{"compound": "ThNbSi3", "space_group": "P63/mmc", "method": "the Boltzmann equation for a metal (r2SCAN, scaled by Ziman's formula, with PBEsol's spin-orbit correction)", "phonon-limited resistivity at 77 K by Ziman's formula in r2SCAN, with any correction for spin-orbit coupling [μΩ cm]": 3.65}
{"compound": "tetragonal MgPt", "space_group": "P4/mmm", "system": "spin-orbit: if heavy", "method": "the Boltzmann equation for a metal (r2SCAN, scaled by Ziman's formula, with PBEsol's spin-orbit correction)", "phonon-limited resistivity at 77 K by Ziman's formula in r2SCAN, with any correction for spin-orbit coupling [μΩ cm]": 0.58}
{"compound": "hexagonal Zr5Sn3O", "space_group": "P63/mcm", "method": "the Boltzmann equation for a metal (r2SCAN, scaled by Ziman's formula, with PBEsol's spin-orbit correction)", "phonon-limited resistivity at 77 K by Ziman's formula in r2SCAN, with any correction for spin-orbit coupling [μΩ cm]": 11.60}
{"compound": "CuAl2-type Ta2Ni", "space_group": "I4/mcm", "system": "spin-orbit: if heavy", "method": "the Boltzmann equation for a metal (r2SCAN, scaled by Ziman's formula, with PBEsol's spin-orbit correction)", "phonon-limited resistivity at 77 K by Ziman's formula in r2SCAN, with any correction for spin-orbit coupling [μΩ cm]": 8.07}